Simulation summary

Formula  Space group  Theory  Quasiparticle weight at valence top  Quasiparticle weight at conduction bottom
marcasite LiO2  -  GW (G0W0 from r2SCAN)  0.64  0.62
Ag2Mo2O7  P-1  GW (G0W0 from r2SCAN)  0.73  0.76